Calculated properties

Calculations on AgPO3 [P2_1/c, monoclinic] with HSE06 hybrid DFT yield a calculated energy gap of 3.82 eV.

With r2SCAN shifted to the HSE06 gap, we obtain for GdYO2Cl2 [P4mm] an ordinary index no at 589 nm (E ⊥ c) of 1.99 and a refractive index along the c axis at 589 nm of 1.95.

Calculations on beta-KSiH3 [Pnma, orthorhombic] with r2SCAN meta-GGA (remark: the crystal is unstable) yield an energy cost of H2 loss of 0.35 eV per molecule.

With r2SCAN+rVV10, we obtain for monolayer antimonene on Pb(111) an unrelaxed W_sep of 0.423 J/m2, an interlayer distance of 3.21 Å, a WF of the contact of 3.901 eV and a shift of the vacuum level caused by the 2D overlayer of 0.215 eV.